DFT results

crystal; symmetry; functional; remark; result
Cu5SeS2; Cmc2_1, No. 36; r²SCAN; -; unit cell volume (32 atoms) 530.2 Å³
β-BeI2; -; vdW-DF3-opt2; -; "unit cell volume 3074 Å³; number of atoms in the cell 96"
Al2InB3Sb6; Cm, No. 8; r²SCAN; -; "unit cell volume 588.9 Å³; number of atoms in the cell 24; volume per atom 24.54 Å³"
PtNiCuAl; P4mm; GGA-PBEsol; -; unit cell volume (4 atoms) 50.08 Å³
WNb3; P4/mmm; GGA-PBE; -; "unit cell volume (4 atoms) 69.87 Å³; volume per atom 17.47 Å³"
CaNa2S2; P-3m1, No. 164; rev-vdW-DF2; -; "unit cell volume 113.3 Å³; number of formula units Z 1"
YTi2Co3; P4/mmm, No. 123; GGA-PBEsol; -; "unit cell volume 84.91 Å³; number of atoms in the cell 6"
Ir2Sb; Fm-3m, No. 225; GGA-PBEsol; -; "unit cell volume 216.5 Å³; number of atoms in the cell 12; volume per atom 18.04 Å³"
BaPbZrSnO6; Pmm2, No. 25; GGA-PBEsol; -; "unit cell volume (Z = 1) 141.9 Å³; volume per atom 14.19 Å³"
NaSrGeRuO6; P4/nmm, No. 129; r²SCAN; -; unit cell volume (20 atoms) 222.8 Å³
Zr3RuPt2; P4/mmm, No. 123; HSE; -; "unit cell volume 109.0 Å³; number of atoms in the cell 6"
Mg3Zn2CdSe6; P31m, No. 157; r2SCAN+D4; -; unit cell volume (Z = 1) 302.2 Å³
SiC; P3m1; PET-OMAD-S (machine-learned potential); -; "unit cell volume 103.5 Å³; number of atoms in the cell 10; volume per atom 10.35 Å³"
Co2GeSi; P2_1, No. 4; r2SCAN+rVV10; -; "unit cell volume (8 atoms) 89.35 Å³; volume per atom 11.17 Å³"
Ta4Ir5Sb5; I-4; GGA-PBEsol; -; "unit cell volume 580.0 Å³; number of atoms in the cell 28"
Mg2ScCu; P4mm, No. 99; r²SCAN; -; "unit cell volume 78.33 Å³; number of formula units Z 1; volume per atom 19.58 Å³"
SrSnO3; Cmcm; PET-OMAD-S (machine-learned potential); -; unit cell volume (Z = 4) 263.3 Å³
Cs4NaLiB2P4; Cm, No. 8; GGA-PBEsol; -; "unit cell volume 708.2 Å³; number of formula units Z 2"
GdFe2; Fd-3m, No. 227; GGA-PBEsol; not the ground state; "unit cell volume 361.2 Å³; number of atoms in the cell 24"
KNdP4O12; P2_1, No. 4; r2SCAN0; -; "unit cell volume (Z = 2) 490.7 Å³; volume per atom 13.63 Å³"
Sr2Cd2SbAsF2; Pmma, No. 51; r²SCAN; -; unit cell volume (Z = 2) 360.5 Å³
CsNa7Co2O6; C2/m; PBE+U; -; "unit cell volume (32 atoms) 529.9 Å³; volume per atom 16.56 Å³"
ScNaSnS4; Imma, No. 74; r2SCAN+D3(BJ)-ATM; -; unit cell volume (Z = 4) 647.6 Å³
Ta3Be2Si; Cmcm; LDA; -; unit cell volume (24 atoms) 315.6 Å³